{"compound": "CaY2Mg9", "space_group": "R-3m", "method": "r2SCAN", "magnetization M [μB per atom]": 0.07}
{"compound": "monoclinic HfIr", "space_group": "P21/m, monoclinic", "method": "r2SCAN", "g(E_F) [per eV per atom]": 0.42}
{"compound": "triclinic ZnTaO3F", "space_group": "P-1, triclinic", "system": "electron transport", "method": "HSE06 + spin-orbit coupling", "S at carrier concentration 1e+18 cm⁻³ and T = 900 K [μV K⁻¹]": -763, "S at carrier concentration 1e+19 cm⁻³ and T = 900 K [μV K⁻¹]": -564, "S at carrier concentration 1e+20 cm⁻³ and T = 900 K [μV K⁻¹]": -367, "S at carrier concentration 1e+21 cm⁻³ and T = 900 K [μV K⁻¹]": -176}
{"compound": "LaNiCu2", "space_group": "R3m", "method": "r2SCAN", "reflectivity (450 nm) [%]": 53, "reflectivity (550 nm) [%]": 57, "reflectivity (633 nm) [%]": 59, "reflectivity (650 nm) [%]": 60}
{"compound": "ZrTi4Se10", "space_group": "P-3m1", "method": "r2SCAN+D3(BJ)", "calculated density [g/cm^3]": 5.275, "mean NN distance [Å]": 2.577, "unit-cell edge length a [Å]": 3.589, "mean distance d_avg of the 3 nearest atoms from the Se site [Å]": 2.577}
{"compound": "tetragonal NbIrCo2", "space_group": "P4/mmm, tetragonal", "system": "biaxially strained by -0.8% in the (110) plane", "method": "PBEsol", "remark": "without LO-TO splitting", "highest phonon wavenumber at q = 0 (without LO–TO splitting) [cm-1]": 247}
{"compound": "TiFe3C", "space_group": "Pm-3m", "method": "PBEsol", "modulus of elasticity in shear [GPa]": 179, "tensile modulus [GPa]": 443}
{"compound": "monoclinic Sr2GdBiO6", "space_group": "P21/c, monoclinic", "method": "r2SCAN", "magnetization M [μB per atom]": 0.00}
{"compound": "litharge (plumbous oxide)", "system": "native oxygen interstitial", "method": "DD-RSH-CAM", "remark": "further charges may be stable", "(0/2-) transition level above the valence band [eV]": 1.73, "(0/2-) transition level below the conduction band [eV]": 0.64}
{"compound": "rhombohedral V3MoO6", "space_group": "R3, rhombohedral", "system": "element: Mo", "method": "PBEsol+U+V (U and V by linear response)", "band gap calculated with PBEsol+U+V [eV]": 2.89}
{"compound": "trigonal Sn2S2SeTe", "space_group": "P3m1, trigonal", "method": "rVV10", "min. optical phonon freq. at Γ (imag. as negative) [cm-1]": 23.83}
{"compound": "tetragonal BaRhZn2Ge", "space_group": "P4/mmm, tetragonal", "method": "r2SCAN", "g(E_F) [per eV per atom]": 0.60}